Calculated properties

Crystal & Space group & Method & Remark & Result \\
\hline
tetragonal ZnPdCuSn & I-4m2 & r2SCAN+SOC & - & unit cell volume (8 atoms) 123.2 Å³; volume per atom 15.40 Å³ \\
Sc2AlN3 & Cmcm & LDA & - & volume of the unit cell 241.9 Å³; number of formula units Z 4 \\
monoclinic BaNi3O6 & C2/m & r2SCAN+U & - & unit-cell volume (Z = 2) 260.6 Å³; volume per atom 13.03 Å³ \\
Ta6Cr2FeCo3 & Immm & SevenNet-l3i5 (machine-learned potential) & - & unit cell volume 348.4 Å³; number of atoms in the cell 24; volume per atom 14.52 Å³ \\
rhombohedral Pb5Sn3 & R3m & HSE06 & - & conventional cell volume (hexagonal axes, 24 atoms) 943.6 Å³; volume per atom 39.32 Å³ \\
monoclinic Na3AlB4O9 & P21/m & r2SCAN & - & volume of the unit cell 357.0 Å³; number of atoms in the cell 34; volume per atom 10.50 Å³ \\
monoclinic AlGaNb2O8 & Cm & SevenNet-0+D3(BJ) (machine-learned potential) & - & unit cell volume 298.1 Å³; number of formula units Z 2 \\
tetragonal barium triselenide & P-421m & r2SCAN & - & unit cell volume 231.8 Å³; number of formula units Z 2; volume per atom 28.97 Å³ \\
monoclinic TiMoS4 & Pm & PBE+D3(BJ) & - & cell volume 104.0 Å³; number of atoms in the cell 6 \\
tetragonal PtIn3 & I4/mmm & HSE12 & - & cell volume V 166.7 Å³; number of formula units Z 2; volume per atom 20.84 Å³ \\
tetragonal BaTiNiAs2 & I-4m2 & PBEsol & - & unit cell volume (10 atoms) 208.9 Å³ \\
monoclinic SbAsP6 & Pm & rev-vdW-DF2 & - & unit cell volume 167.7 Å³; number of atoms in the cell 8 \\
trigonal CaMgZnAs2 & P3m1 & r2SCAN & - & conventional cell volume 109.8 Å³; number of formula units Z 1 \\
monoclinic Ge2Si & C2/m & PET-OMAD-S (machine-learned potential) & - & volume of the unit cell 260.6 Å³; number of formula units Z 4 \\
tetragonal MoIr & P4/mmm & PET-OMAD-S (machine-learned potential) & - & unit cell volume 29.07 Å³; number of formula units Z 1 \\
ottemannite ditin trisulfide & - & PBE0 & - & volume of the unit cell 504.8 Å³; number of atoms in the cell 20 \\
tetragonal RbKCaH4 & I4mm & r2SCAN & - & volume of the conventional unit cell (Z = 2) 285.7 Å³ \\
rhombohedral Bi4TeSe5 & R3m & GFN1-xTB (tight binding) & - & volume of the unit cell (hexagonal axes) 792.5 Å³; number of atoms in the cell 30 \\
tetragonal YFe2CoC & P4/mmm & r2SCAN & doubtful & cell volume V (5 atoms) 63.86 Å³ \\
monoclinic ZnZrTe3 & Pc & r2SCAN+rVV10 & - & conventional cell volume (80 atoms) 2478 Å³ \\
ScNi2Si2 & Fmmm & LDA & - & conventional cell volume 263.4 Å³; number of formula units Z 4; volume per atom 13.17 Å³ \\
tetragonal PbLaV2O5 & P4/mmm & PBEsol & - & unit-cell volume 112.1 Å³; number of formula units Z 1 \\
monoclinic IrMn & C2/m & PBEsol & - & unit cell volume 52.06 Å³; number of formula units Z 2 \\
tetragonal Rb3Pd4F12 & P4/mmm & PBEsol & - & cell volume V (19 atoms) 295.1 Å³ \\
cubic elemental chlorine & I-43m & r2SCAN+D3(BJ) & doubtful: two programs disagree under rev-vdW-DF2 & conventional cell volume 722.1 Å³; number of atoms in the cell 16; volume per atom 45.13 Å³ \\
tetragonal TaVCo2 & P4/mmm & PET-OMat-S (machine-learned potential) & - & unit-cell volume 52.30 Å³; number of formula units Z 1; volume per atom 13.07 Å³ \\
monoclinic ZrSi2O6 & C2 & PBE & - & cell volume (18 atoms) 294.3 Å³; volume per atom 16.35 Å³ \\
C10H24N2O4 & C2/m & r2SCAN+rVV10 & - & cell volume (80 atoms) 672.0 Å³ \\
VTe & P63/mmc & r2SCAN+rVV10 & - & unit cell volume (Z = 4) 183.9 Å³; volume per atom 22.99 Å³ \\
perovskite thulium cobaltite & - & PBE+U & - & unit cell volume 204.0 Å³; number of atoms in the cell 20 \\
spinel zinc gallium oxide & - & SCAN+rVV10 & - & cell volume (56 atoms) 576.3 Å³ \\
trigonal Ta4GeSi7 & P3212 & r2SCAN & - & unit-cell volume 526.0 Å³; number of atoms in the cell 36 \\